CoHf$_5$ [Cmmm, #65]
functional: PET-OMat-S (machine-learned potential)
unit-cell volume (Z = 2): 240.7 Å³

AgAl(NH3)F4 [P21]
functional: r2SCAN+rVV10
unit-cell volume (Z = 2): 191.8 Å³
volume per atom: 9.590 Å³

In$_6$P$_5$As [C222, #21]
functional: GFN1-xTB (tight binding)
unit-cell volume: 643.9 Å³
number of formula units Z: 2

Mn$_{12}$ThB$_6$ [C2/m, #12]
functional: r2SCAN
unit-cell volume (38 atoms): 430.5 Å³

PtSnZrTe$_6$ [Cm, #8]
functional: optPBE-vdW
unit-cell volume: 557.7 Å³
number of formula units Z: 2

GeSi$_2$ [C2/m, #12]
functional: PBEsol
unit-cell volume (24 atoms): 503.7 Å³

AuV [P2$_1$/m, #11]
functional: HSE06
unit-cell volume (Z = 2): 61.49 Å³
volume per atom: 15.37 Å³

KRhSe2 [R-3m]
functional: LDA
unit-cell volume (hexagonal axes): 258.5 Å³
number of atoms in the cell: 12
volume per atom: 21.54 Å³

Zr$_2$Hf$_3$Sc [P$\bar{6}$2m, #189]
functional: PET-OMat-S (machine-learned potential)
unit-cell volume: 136.9 Å³
number of formula units Z: 1

cubic perovskite lanthanum gallate
functional: LDA
unit-cell volume: 57.62 Å³
number of atoms in the cell: 5

BiSrS$_2$Br [Pnma, #62]
functional: r2SCAN+rVV10
unit-cell volume (Z = 4): 555.4 Å³

Mn$_2$Si$_3$Ge [Amm2, #38]
functional: LDA
unit-cell volume: 140.2 Å³
number of formula units Z: 2
volume per atom: 11.68 Å³

MnSrSiO$_5$ [Cmce, #64]
functional: r2SCAN+U
unit-cell volume (Z = 8): 702.7 Å³

Nb$_2$Ti$_4$N$_7$ [P$\bar{3}$m1, #164]
functional: r2SCAN
unit-cell volume (13 atoms): 128.6 Å³

Hg4CdSeSTe3 [Pm]
functional: PBEsol
unit-cell volume: 629.6 Å³
number of formula units Z: 2

Co$_3$Ni [P4/mmm, #123]
functional: r2SCAN
unit-cell volume (8 atoms): 87.09 Å³

PtPbS$_3$Te [P3m1, #156]
functional: rVV10
unit-cell volume (6 atoms): 147.9 Å³

AlZr$_4$B$_7$ [P$\bar{6}$m2, #187]
functional: HSE06
unit-cell volume: 133.0 Å³
number of formula units Z: 1

AgPd$_2$Ca$_2$ [Immm, #71]
functional: LDA
unit-cell volume (Z = 2): 204.1 Å³

TiHfSr$_2$O$_6$ [I4/m, #87]
functional: LDA
unit-cell volume: 245.5 Å³
number of formula units Z: 2
volume per atom: 12.27 Å³

Ga$_2$CuPd$_3$ [P4/mmm, #123]
functional: HSE12s
unit-cell volume (6 atoms): 84.74 Å³

Ti$_3$O$_5$(OH)$_2$ (hydrogen trititanate) [C2/m, #12]
functional: PBEsol
unit-cell volume (48 atoms): 551.0 Å³

B$_2$CSe [I$\bar{4}$2d, #122]
functional: PBEsol
unit-cell volume (Z = 4): 155.4 Å³
volume per atom: 9.713 Å³

Pt2FeSi [Fmmm]
functional: PBEsol
unit-cell volume: 430.2 Å³
number of atoms in the cell: 32

CuAu$_7$ [Fmmm, #69]
functional: EAM (force field)
unit-cell volume (32 atoms): 523.7 Å³
volume per atom: 16.37 Å³

PtBaP$_2$ [P2/m, #10]
functional: MS2
unit-cell volume: 92.41 Å³
number of formula units Z: 1
volume per atom: 23.10 Å³

Cd$_2$PtPd$_3$ [P4/mmm, #123]
functional: HSEsol
unit-cell volume: 94.34 Å³
number of formula units Z: 1

OsBe2 [Pnma]
functional: r2SCAN
unit-cell volume (Z = 4): 115.2 Å³
volume per atom: 9.600 Å³

NbRuPtTi [P4mm]
functional: r2SCAN
unit-cell volume (Z = 1): 62.19 Å³
volume per atom: 15.55 Å³

rock-salt LaS [Fm-3m]
functional: r2SCAN+rVV10
unit-cell volume: 201.8 Å³
number of formula units Z: 4

NiCoFe$_2$ [Pmma, #51]
functional: PBEsol
unit-cell volume: 86.00 Å³
number of atoms in the cell: 8
volume per atom: 10.75 Å³

FeSn (iron monostannide) [Cmmm, #65]
functional: r2SCAN
unit-cell volume: 220.2 Å³
number of formula units Z: 6
volume per atom: 18.35 Å³